At the EAM (force field) level, Ti₃Al₅ (P4/mmm, #123) shows a volume of the conventional unit cell of 137.3 Å³ and a number of atoms in the cell of 8.
According to EAM (force field), CoCu₂Ti (P4mm, #99) (remark: doubtful: it relaxed to a cell whose proportions differ from the given one's by over 8%) has a volume of the conventional unit cell of 52.84 Å³ and a number of atoms in the cell of 4.
According to DFT (r2SCAN), WMoO₆ (Amm2, #38) has a volume of the conventional unit cell (16 atoms) of 225.6 Å³ and a volume per atom of 14.10 Å³.
According to r2SCAN+U, Li₂CoO₂ (P-3m1, #164) has a volume of the conventional unit cell of 42.75 Å³ and a number of formula units Z of 1.
At the DFT (PBE) level, Rb2AgVSe4 (Fddd) shows a volume of the conventional unit cell (Z = 8) of 2895 Å³.
According to DFT (PBEsol), NbAu5 (Cmmm) has a volume of the conventional unit cell of 205.7 Å³, a number of atoms in the cell of 12 and a volume per atom of 17.14 Å³.
At the DFT (LDA) level, Th₃N₄ (R-3m, #166) shows a volume of the conventional unit cell (hexagonal axes) of 340.0 Å³ and a number of formula units Z of 3.
According to r2SCAN+rVV10, LiPbF3 (P4mm) has a volume of the conventional unit cell of 58.90 Å³ and a number of formula units Z of 1.
According to MACE-MPA-0 (machine-learned potential), Hf₄MoGa (P4/mcc, #124) has a volume of the conventional unit cell of 241.7 Å³ and a number of formula units Z of 2.
At the vdW-DF2 level, NaLuRuH₆ (F-43m, #216) shows a volume of the conventional unit cell of 349.5 Å³ and a number of atoms in the cell of 36.
According to DFT (r2SCAN), LaY₃Pt₈ (P3m1, #156) has a volume of the conventional unit cell of 229.3 Å³ and a number of formula units Z of 1.
At the DFT (PBEsol) level, CsAgMgTe₂ (I-4m2, #119) shows a volume of the conventional unit cell of 321.0 Å³ and a number of atoms in the cell of 10.
At the DFT (LDA) level, HfTaSi4 (F222) shows a volume of the conventional unit cell of 353.4 Å³ and a number of atoms in the cell of 24.
At the PET-OMat-S (machine-learned potential) level, Ge₁₁C (P3m1, #156) shows a volume of the conventional unit cell (Z = 1) of 263.4 Å³ and a volume per atom of 21.95 Å³.
According to MS1, Ti₃GeO₈ (Pmmm, #47) has a volume of the conventional unit cell of 123.7 Å³ and a number of atoms in the cell of 12.
According to rev-vdW-DF2, VAsI (P-6m2) has a volume of the conventional unit cell of 158.9 Å³ and a number of formula units Z of 2.
At the PET-OMat-S (machine-learned potential) level, Pt3S3TeSe2 (Cm) (remark: doubtful: it relaxed to a cell whose proportions differ from the given one's by over 8%) shows a volume of the conventional unit cell (Z = 2) of 406.4 Å³.
At the hybrid DFT (HSE06) level, NaO₃ (Imm2, #44) shows a volume of the conventional unit cell (8 atoms) of 102.4 Å³.
At the DFT (PBEsol) level, HfZr₂SiO₈ (Pm, #6) shows a volume of the conventional unit cell of 137.3 Å³ and a number of formula units Z of 1.
According to DFT (r2SCAN), VMoO₅ (Cc, #9) has a volume of the conventional unit cell of 306.0 Å³ and a number of formula units Z of 4.
At the DFT (r2SCAN) level, ZnPbHg₂SeTe₃ (Pmm2, #25) shows a volume of the conventional unit cell (Z = 1) of 272.4 Å³.
At the DFT (PBEsol) level, LiInO2 (I41/amd) shows a volume of the conventional unit cell (16 atoms) of 174.5 Å³.
At the DFT (r2SCAN) level, In₂SeS (P4/mmm, #123) shows a volume of the conventional unit cell (4 atoms) of 95.20 Å³.
According to DFT (r2SCAN), Ge₃Si (R-3m, #166) has a volume of the conventional unit cell (hexagonal axes, 24 atoms) of 531.2 Å³.